Simulation summary

With r²SCAN, we obtain for the (100) surface of IrF4 [Fdd2] (14.0 Å film) a surface EA of 7.11 eV.
Calculations on SrPdCu [Imma, #74] with r²SCAN (remark: metallic, and in good metals electrons carry most of the heat) yield a B/G ratio of 2.67, a P-wave velocity VP of 3.92 km/s, a vt of 1.96 km/s, a Debye velocity of 2.19 km/s, a Debye temperature θD of 243 K and a minimal lattice thermal conductivity (k_min) of 0.60 W/m·K.
Calculations on cubic Laves phase LuAl2 [Fd-3m] with r²SCAN yield an interband ε2 at 3 eV of 14 and an interband ε2 at 5 eV of 7.8.
With GGA-PBEsol, we obtain for Cu₂InGaSe₄ [I4̄, #82] a lowest zone-centre optic mode frequency (negative when imaginary) of 48.83 1/cm, an average high-frequency dielectric constant of 8.098 and a static refractive index n(0) averaged over directions of 2.846.
With HSE06+D3(BJ), we obtain for Y₂In₂Se₅S [Cm, #8] (-1.5% uniaxial strain along [001]) a calculated smallest valence-to-conduction band gap at the same k-point of 1.355 eV, an E(ε) − E(0) of 1.115 meV/atom and a stress along the uniaxial loading direction (positive for tension) of -0.869 GPa.
Calculations on MnSnVF6 [P-31c] with r2SCAN+U yield an avg. spin mag. moment per Mn (own + induced) of 5 μ_B and an avg. spin mag. moment per V (own + induced) of 3 μ_B.
With r2SCAN+U, we obtain for CaTi₂O₄ [Cmcm, #63] a mean phonon frequency ⟨ω⟩ for Ca atoms of 240 1/cm, a mean phonon frequency ⟨ω⟩ for Ti atoms of 282 1/cm and a mean phonon frequency ⟨ω⟩ for O atoms of 425 1/cm.
Calculations on Ba2Ca2BiSbO [I4mm] with r2SCAN+rVV10 and r2SCAN (remark: signs depend on the cell's orientation) yield an e15 component of the piezoelectric stress tensor of 0.01 C/m², an e31 component of the piezoelectric stress tensor of -0.05 C/m² and an e33 component of the piezoelectric stress tensor of 0.16 C/m².
With PET-OMat-S (machine-learned potential), we obtain for Fe₄RhGa₅ [P4/mmm, #123] a lowest zone-centre optic mode frequency (negative when imaginary) of 66.72 1/cm.
Calculations on GeMg₄SeTe₄ [I4/mmm, #139] (at 4 GPa) with DFT-LDA yield a calculated energy band gap of 0.51 eV.
With r2SCAN+rVV10, we obtain for In₆SnTe₁₀ [C2, #5] a CBM effective mass of 0.49 m0.
With rVV10, we obtain for MoTaSe₄ [P6̄m2, #187] an elastic stiffness constant C33 of 56.31 GPa, an elastic stiffness constant C44 of 10.00 GPa and a Poisson's ratio νH in the Hill approximation of 0.273.
With r²SCAN, we obtain for Nd₂AlGe₆ [C2/m, #12] a DOS at the Fermi level of 0.24 per eV per atom.
Calculations on La₃CuO₂S₃ [Pnma, #62] (at 300 K) with r²SCAN yield a phonon thermal conductivity of 3.0 W/m·K, an isotopically pure κph of 3.0 W/m·K, a lattice contribution to the thermal conductivity with 100 nm grains of 2.1 W/m·K, a phonon thermal diffusivity of 1.6 mm²/s, a constant-volume volumetric heat capacity ρc_v of 1.94 MJ/(m³ K) and an anharmonic phonon line width in % of frequency (heat-capacity-weighted average) of 2.6.
Calculations on Ga₈As₇N [F4̄3m, #216] with r2SCAN+rVV10 yield a magnetic moment of 0.00 Bohr magnetons per atom.
With HSE, we obtain for Li₂MnSi₄O₁₀ [P1̄, #2] a calculated direct gap Eg^dir of 4.48 eV.
With HSE, we obtain for Sr₃Sb₅ [P1̄, #2] a calculated band gap with SOC of 0.00 eV.
Calculations on a neutral Sb vacancy in Rb₅AgSb₂ [R3̄m, #166] (32-atom cell) with vdW-DF-cx (remark: doubtful) yield a net μ_spin per cell of 0.011 μ_B and a max. atomic spin moment ms of 0.001 μ_B.
With r²SCAN, we obtain for CuNi₂S₄ [Cmmm, #65] a Cu 3d PDOS at EF (states/eV/Cu atom) of 0.26, a Ni 3d PDOS at EF (states/eV/Ni atom) of 0.24 and a S 3p PDOS at EF (states/eV/S atom) of 0.27.
Calculations on FeMo3O6 [Pc] with r2SCANh yield a calculated energy band gap of 0.61 eV.
Calculations on RuNi2Ga3 [P4/mmm] with MACE-MPA-0 (machine-learned potential) yield a mean atomic volume of 13.0 Å3/atom.
With r2SCAN+rVV10, we obtain for In₆GaBi₂ [Amm2, #38] an optical reflectivity R at 450 nm of 79 %, an optical reflectivity R at 550 nm of 79 %, an optical reflectivity R at 633 nm of 78 % and an optical reflectivity R at 650 nm of 78 %.
With perturbation theory (r2SCAN), we obtain for CdZn₃Sb₈ [C2, #5] (temperature: 900, bands: hse06, carriers: electrons, doping: 19) a high-frequency dielectric constant used as input to AMSET of 12.8.
Calculations on K₄HgP₂ [R3̄m, #166] with r2SCAN+rVV10 yield a 298 K rms displacement ⟨u_c²⟩^(1/2) of potassium atoms of 0.191 Å, a √⟨u_⊥c²⟩ of K at 298 K of 0.160 Å, a 298 K rms displacement ⟨u_c²⟩^(1/2) of mercury atoms of 0.128 Å, a √⟨u_⊥c²⟩ of Hg at 298 K of 0.146 Å, a 298 K rms displacement ⟨u_c²⟩^(1/2) of phosphorus atoms of 0.129 Å and a √⟨u_⊥c²⟩ of P at 298 K of 0.151 Å.
Calculations on MgZn₃S₄ [P4̄3m, #215] (at 600 K) with r²SCAN yield a percentage ratio of third-order to harmonic forces under classical thermal sampling of 28, a 100 × τ_4ph⁻¹/τ_total⁻¹ for heat-carrying modes of 21 and a Wigner coherence term as a percentage of total κL of 3.
Calculations on FeCo5Al6 [Cmmm] with r²SCAN yield a shear modulus of 146 GPa, a Young's modulus (Y) of 352 GPa, a Poisson ratio of 0.20, a density ρ of 6.29 g/cm3, a bulk modulus of elasticity of 197 GPa and an AU of 0.10.
With r2SCAN+U+rVV10, we obtain for CsGe₂VBr₈ [P3̄, #147] an enthalpy of formation of -0.97 eV per atom.
With r2SCAN + spin-orbit coupling, we obtain for hole transport in Ag₃Sc(AsO₄)₂ [C2/m, #12] (remark: The undoped crystal's own electrons and holes change the coefficient by 10 μV/K or more up to 10¹⁸ per cm³ at 900 K, and the second set's often at heavier doping and lower temperature too. Those values hang on the gap, and on giving electrons and holes the same relaxation time. r2SCAN usually makes a gap too narrow. HSE06 gives these bands a gap of 2.61 eV; The holes are so heavy that they may hop rather than move in bands, which the calculation assumes) a largest ratio of power factor to scattering time at 300 K of 11 ×10¹⁰ W/(m K² s), a largest ratio of power factor to scattering time at 600 K of 11 ×10¹⁰ W/(m K² s) and a largest ratio of power factor to scattering time at 900 K of 8.6 ×10¹⁰ W/(m K² s).
With r2SCAN+D3(BJ), we obtain for CuAs₂O₄ [P4₂/mbc, #135] (-1.5% biaxial strain in the (110) plane) an a-axis length of 8.510 Å, a unit cell dimension c of 5.451 Å, a density ρ of 4.669 g/cm3, an average distance from each atom to its closest neighbor of 1.809 Å, a shortest center-to-vertex distance in the As coordination polyhedron of 1.770 Å and a distance from As to its farthest first-shell neighbor of 1.822 Å. As measured, unstrained CuAs2O4 (trippkeite, P42/mbc) has a = 8.592, c = 5.573 Å and a density of 4.49 g/cm³ (single crystal).
Calculations on Ti₂FeRh [P4/mmm, #123] with r²SCAN yield a K0 of 174 GPa.
With r²SCAN, we obtain for CaPt₃Sn₂ [P6/mmm, #191] a DOS at the Fermi level of 0.61 per eV per atom.
Calculations on RbMoO₂F₃ [Imma, #74] with r²SCAN yield a mean atomic volume of 16.9 Å3/atom.